First-principles data

| compound | symmetry | functional | result |
|---|---|---|---|
| Ti4NbCo | P4/mmm | r²SCAN | shear modulus of elasticity 42.1 GPa; Young's modulus of elasticity 114 GPa; Poisson's ratio ν 0.36; crystal density 5.92 g/cm^3; K 133 GPa; universal anisotropy factor A_U 1.4 |
| W3MoTe2Se4S2 | P3m1 | r2SCAN+rVV10 | shear modulus of elasticity 36.2 GPa; Young's modulus of elasticity 88.1 GPa; Poisson's ratio ν 0.22; crystal density 8.41 g/cm^3; K 40.1 GPa; universal anisotropy factor A_U 3.8 |
| Rb5AuCl4 | I4/mmm | r2SCAN+rVV10 | shear modulus of elasticity 8.0 GPa; Young's modulus of elasticity 20.7 GPa; Poisson's ratio ν 0.30; crystal density 3.53 g/cm^3; K 17.2 GPa; universal anisotropy factor A_U 3.9 |
| GaCrV2O6 | R3 | r2SCAN+U | shear modulus of elasticity 77.9 GPa; Young's modulus of elasticity 210 GPa; Poisson's ratio ν 0.35; crystal density 5.33 g/cm^3; K 228 GPa; universal anisotropy factor A_U 0.41 |
| FeSi2O6 | C2/c | r2SCAN+U+rVV10 | shear modulus of elasticity 35.5 GPa; Young's modulus of elasticity 85.9 GPa; Poisson's ratio ν 0.21; crystal density 3.24 g/cm^3; K 39.4 GPa; universal anisotropy factor A_U 4.9 |
| AgCuAl2Te4 | I-4 | r²SCAN | shear modulus of elasticity 22 GPa; Young's modulus of elasticity 57 GPa |
| La3AgIn2Te8 | I-42d | r²SCAN | shear modulus of elasticity 13 GPa; Young's modulus of elasticity 35 GPa |
| Sr3Cu2Fe2O5S2 | I4/mmm | r²SCAN | shear modulus of elasticity 53.4 GPa; Young's modulus of elasticity 137 GPa; Poisson's ratio ν 0.28; crystal density 5.32 g/cm^3; K 102 GPa; universal anisotropy factor A_U 0.41 |
| Tm2IrGa3 | Cm | r²SCAN | shear modulus of elasticity 47 GPa; Young's modulus of elasticity 121.6 GPa |
| C2HN3PbS | Pbca | r2SCAN+rVV10 | shear modulus of elasticity 10.3 GPa; Young's modulus of elasticity 26.2 GPa; Poisson's ratio ν 0.27; crystal density 4.21 g/cm^3; K 17.9 GPa; universal anisotropy factor A_U 3.8 |
| CuC2N8·H2O | C2/c | r²SCAN | shear modulus of elasticity 20.6 GPa; Young's modulus of elasticity 54.7 GPa; Poisson's ratio ν 0.33; crystal density 2.49 g/cm^3; K 31.6 GPa; universal anisotropy factor A_U 5.5 |
| Mg6ZnIn2 | P-62m | r²SCAN | shear modulus of elasticity 17.6 GPa; Young's modulus of elasticity 46.9 GPa; Poisson's ratio ν 0.34; crystal density 3.80 g/cm^3; K 46.5 GPa; universal anisotropy factor A_U 0.36 |
| ordered Ga0.875Al0.125Sb | F-43m | r2SCAN+rVV10 | shear modulus of elasticity 34.5 GPa; Young's modulus of elasticity 85.9 GPa; Poisson's ratio ν 0.25; crystal density 5.42 g/cm^3; K 56.1 GPa; universal anisotropy factor A_U 0.43 |
| Zr3InS | Cmcm | r²SCAN | shear modulus of elasticity 51.0 GPa; Young's modulus of elasticity 134 GPa; Poisson's ratio ν 0.31; crystal density 6.61 g/cm^3; K 119 GPa; universal anisotropy factor A_U 1.5 |
| ScRu5Al4 | P4/mmm | r²SCAN | shear modulus of elasticity 89.8 GPa; Young's modulus of elasticity 234 GPa; Poisson's ratio ν 0.31; crystal density 7.88 g/cm^3; K 201 GPa; universal anisotropy factor A_U 0.05 |
| PdCu3Al2 | Fddd | r²SCAN | shear modulus of elasticity 39.1 GPa; Young's modulus of elasticity 108 GPa; Poisson's ratio ν 0.38; crystal density 7.54 g/cm^3; K 156 GPa; universal anisotropy factor A_U 22 |